Computed values

Task: estimate the r²SCAN with HSE06 band edges result for a vacant N site in Ba2ZnN2 [#139] (in the growth that favours it most) (remark: further charges may be stable).
Answer: formation energy in the +1 charge state with the Fermi level at the valence band maximum -0.94 eV

Q: What does DFT (r2SCAN) give for Zr4Ti4SiGe3 [#107]?
A: The mean density of states in a window of roughly ±0.4 eV centred on E_F is 0.772 states/eV per atom.

Q: What does DFT (r2SCAN) give for Ba2AgSn [#11]?
A: The plasma energy ħω_p is 2.04 eV, the root mean square (RMS) electron velocity on the Fermi surface is 3.08 ×10⁵ m/s, the ρ_0λ product is 38.9 ×10⁻¹⁶ Ω m², the lowest free-carrier plasma energy is 1.52 eV, the ω_p,max is 2.74 eV and the product of bulk resistivity and mean free path (ρ_0λ) along the optimal axis is 21.6 ×10⁻¹⁶ Ω m².

Task: estimate the hybrid DFT (HSE06) result for In3Ga2N5 [R3m].
Answer: calculated smallest direct gap 0.992 eV and direction-averaged hole mass m_h (harmonic mean) 0.291 mₑ

Q: What does PBEsol with the coupling to phonons give for Zr3Ru [#123]?
A: The Sommerfeld coefficient is 12.31 mJ/(mol K²).

Task: estimate the DFT (r2SCAN) result for Dy(SeO3)Cl [#62].
Answer: average Bader volume of Dy 13.7 Å³, average Bader volume of Se 16.5 Å³, average Bader volume of Cl 33.3 Å³ and average Bader volume of O 15.8 Å³

Task: estimate the r²SCAN+rVV10 result for C15H22AlNO [#2].
Answer: density of states effective mass for electrons 3.2 mₑ, effective density of states in the conduction band at 300 K 1.4e+20 cm⁻³, energy offset of the second conduction band from the first 0.37 eV, effective mass (holes) 8.9 mₑ, density of states effective mass of holes 8.2 mₑ and N_V (300 K) 5.9e+20 cm⁻³

Task: estimate the r²SCAN+rVV10 result for C14H13N3O2 [#2].
Answer: density of states effective mass for electrons 9.2 mₑ, effective density of states in the conduction band at 300 K 7e+20 cm⁻³, energy offset of the second conduction band from the first 0.00 eV, effective mass (holes) 18 mₑ, density of states effective mass of holes 13 mₑ and N_V (300 K) 1.2e+21 cm⁻³

Q: What does r²SCAN with HSE06 band edges give for a N dopant on an O site in BaTi2O5 [#62] (site 4c at 0.33 0.25 0.07) (remark: further charges may be stable)?
A: The free-to-bound emission linewidth at 300 K (electron capture in charge state 0) is 0.69 eV.

Q: What does DFT (r2SCAN) give for V2Co21B6 [#225]?
A: The plasma energy ħω_p is 3.05 eV, the root mean square (RMS) electron velocity on the Fermi surface is 2.26 ×10⁵ m/s, the ρ_0λ product is 15.0 ×10⁻¹⁶ Ω m² and the degree of transport spin polarisation is 62 %.

Q: What does DFT (r2SCAN) give for ThAl4C4 [#87]?
A: The number of electrons in occupied 6d states per Th atom is 2.1, the number of electrons in occupied 5f states per Th atom is 0.8, the band center ε_5f − E_VBM of occupied Th states is -1.98 eV, the number of electrons in occupied 3p states per Al atom is 1.5, the number of electrons in occupied 2p states per C atom is 3.7 and the band center ε_2p − E_VBM of occupied C states is -2.67 eV.

Task: estimate the PET-MAD-S 1.6 (machine-learned potential) result for Ga2B3As3Sb2 [Imm2].
Answer: wavenumber of the lowest-lying optical phonon at the Brillouin zone centre (negative if imaginary) 65.08 cm-1

Task: estimate the r²SCAN+U+rVV10 result for Ni2TiO4 [#227].
Answer: maximum magnetic moment on an individual atom 1.69 Bohr magnetons, saturation magnetization 0.65 T and lowest energy among non-FM spin configurations, referenced to FM 1 meV per magnetic atom

Q: What does DFT (r2SCAN) give for Rh2HfSn [I4/mmm]?
A: The rhodium 4d density of states at the Fermi energy per eV per rhodium atom is 0.34, the hafnium 5d density of states at the Fermi energy per eV per hafnium atom is 0.22, the tin 5s density of states at the Fermi energy per eV per tin atom is 0.005 and the tin 5p density of states at the Fermi energy per eV per tin atom is 0.20.

Q: What does hybrid DFT (HSE06) give for AgMgZnAlTe4 [#82]?
A: The calculated energy band gap is 2.44 eV.

Q: What does hybrid DFT (HSE06) give for RbAg3I6 [Cmmm] (at 3 GPa)?
A: The mean density of states in a window of roughly ±0.2 eV centred on E_F is 0.246 states/eV per atom.

Q: What does hybrid DFT (HSE06) give for Ti3NbGa2N2 [#156]?
A: The calculated energy band gap is 0.00 eV.

Task: estimate the AM05 result for Zr2MnZn [#123].
Answer: mean atomic volume 16.8 Å^3/atom

Q: What does HSE06 + SOC give for AuIn5S8 [F-43m]?
A: The intrinsic S at T = 600 K (DOS scattering model) is -362 μV/K and the intrinsic S at T = 900 K (DOS scattering model) is -223 μV/K.

Task: estimate the r²SCAN+rVV10 result for CaInI2Br [#11].
Answer: E above hull 66 meV per atom, cohesive energy per atom 3.24 eV/atom, mass density 4.19 g/cm3 and energy of formation including the spin-orbit interaction -1.372 eV/atom

Task: estimate the DFT (r2SCAN) result for Li2SrGeS4 [#121].
Answer: S c-axis RMS displacement at 298 K 0.112 Å and r.m.s. amplitude of thermal vibration of S transverse to the c-axis at T = 298 K 0.100 Å

Task: estimate the DFT (r2SCAN) result for Nb2Si2O8(SO4) [Cc].
Answer: E above hull 0.0 meV per atom, cohesive energy per atom 6.04 eV/atom and mass density 3.09 g/cm3

Task: estimate the hybrid DFT (HSE06) result for Ra2LaMoO6 [#12].
Answer: calculated energy band gap 1.24 eV

Task: estimate the r²SCAN+rVV10 result for Hg2ZnTe3 [#9].
Answer: band gap pressure coefficient 69.3 meV/GPa, calculated V(dE_g/dV) -3.19 eV, calculated dE_g^dir/d ln V -3.19 eV and K 46.1 GPa

Task: estimate the PET-OMat-S (machine-learned potential) result for SrSnCuSe3 [P21/m].
Answer: wavenumber of the lowest-lying optical phonon at the Brillouin zone centre (negative if imaginary) 35.01 cm-1

Q: What does DFT (r2SCAN) give for Pd4AuSb [#12]?
A: The single-crystal elastic constant C46 is -1.0 GPa.

Q: What does DFT (r2SCAN) give for WRu3 [#25] (remark: metallic, and in good metals electrons carry most of the heat)?
A: The electronic thermal conductivity from the Wiedemann–Franz law at 300 K is 44 W/mK, the ratio of bulk to shear moduli (K/G) is 1.89, the longitudinal sound velocity is 6.27 km/s, the transverse sound velocity is 3.49 km/s, the mean sound speed is 3.89 km/s, the θ_Debye is 480 K and the glass limit of κ_lat is 1.3 W/mK.

Task: estimate the DFT (r2SCAN) result for Pb3TeO6 [#148].
Answer: mean Bader effective charge Q_B of Pb 1.41 e, mean Bader effective charge Q_B of Te 3.36 e and mean Bader effective charge Q_B of O -1.26 e

Q: What does r²SCAN+rVV10 give for Au(111) bonded to calcite-structured MgCO3(10−14) (remark: this method failed a lab check: a work of adhesion's change between two substrates)?
A: The interfacial work of separation is 0.45 J m-2, the interfacial work of adhesion (bounded above by 2γ of the metal) is 0.45 J m-2 and the equilibrium contact angle is 129 deg.

Q: What does r²SCAN with HSE06 band edges give for a Mn dopant on a Mg site in Mg2Ti3O8 [#186] (site 2b at 1/3 2/3 0.39)?
A: The number of unpaired spins in charge state +4 is 1, the number of unpaired spins in charge state +2 is 3, the number of unpaired spins in charge state +1 is 4 and the number of unpaired spins in charge state 0 is 5.

Task: estimate the DFT (r2SCAN) result for CaRu2B2 [#139].
Answer: G 48.4 GPa, Young's modulus E 126 GPa, Poisson's ratio 0.30, mass density 5.65 g/cm3, K 93.8 GPa and universal elastic anisotropy index 5.1

Task: estimate the hybrid DFT (HSE06) result for Ta2RhNi8 [#2].
Answer: mean atomic volume 11.9 Å^3/atom